{"formula": "tetragonal Zn2MgBeTe4", "sg": "P-42m", "xc": "DFT (r2SCAN)", "volume of the unit cell [Å³]": 226.0, "number of formula units Z": 1, "volume per atom [Å³]": 28.25}
{"formula": "C3O3N3Br3", "sg": "Fmm2", "xc": "rev-vdW-DF2", "volume of the unit cell (48 atoms) [Å³]": 840.5}
{"formula": "strontianite (SrCO3)", "xc": "DFT (r2SCAN)", "volume of the unit cell [Å³]": 258.2, "number of formula units Z": 4}
{"formula": "trigonal CuSbPCl", "sg": "P3m1", "xc": "PBE+D3(BJ)", "unit cell volume (Z = 1) [Å³]": 81.63, "volume per atom [Å³]": 20.41}
{"formula": "PbZnTe2", "sg": "R-3m", "xc": "MACE-MPA-0 (machine-learned potential)", "unit-cell volume (hexagonal axes) [Å³]": 350.3, "number of formula units Z": 3, "volume per atom [Å³]": 29.19}
{"formula": "monoclinic C5H3AgN6", "sg": "P2_1/c", "xc": "r2SCAN+rVV10", "cell volume (Z = 4) [Å³]": 612.0}
{"formula": "orthorhombic CrMgLuS4", "sg": "Imma", "xc": "DFT (r2SCAN)", "cell volume V (Z = 4) [Å³]": 591.1}
{"formula": "hcp Al", "sg": "P63/mmc", "xc": "MEAM (force field)", "volume of the conventional unit cell (2 atoms) [Å³]": 33.32}
{"formula": "orthorhombic Ag4Pt3Pd2", "sg": "Fmm2", "xc": "MACE-MPA-0 (machine-learned potential)", "unit cell volume [Å³]": 591.8, "number of formula units Z": 4}
{"formula": "trigonal HgCdSSe", "sg": "P3m1", "xc": "DFT (r2SCAN)", "unit-cell volume [Å³]": 329.2, "number of atoms in the cell": 12, "volume per atom [Å³]": 27.43}
{"formula": "hexagonal Mn3Nb2Si", "sg": "P6_3/mmc", "xc": "DFT (r2SCAN)", "conventional cell volume (Z = 2) [Å³]": 164.0}
{"formula": "BeCdGeTe4", "sg": "I-4", "xc": "r2SCAN0", "unit-cell volume [Å³]": 423.9, "number of formula units Z": 2, "volume per atom [Å³]": 30.28}